{"compound": "NiRuPt2", "space_group": "I4/mmm", "method": "DFT-r2SCAN", "E_above_hull [meV atom⁻¹]": 86, "cohesive energy (E_coh) [eV/atom]": 5.59, "N(EF) [per eV per atom]": 0.90, "unenhanced Sommerfeld coefficient γ [mJ/(mol K²)]": 8.48, "density [g/cc]": 16.65, "SOC-corrected formation energy [eV/atom]": -0.006}
{"compound": "Ni2CuZn", "space_group": "P4/mmm", "method": "DFT-r2SCAN", "E_above_hull [meV atom⁻¹]": 28, "cohesive energy (E_coh) [eV/atom]": 3.77, "N(EF) [per eV per atom]": 0.24, "unenhanced Sommerfeld coefficient γ [mJ/(mol K²)]": 2.28, "density [g/cc]": 9.14}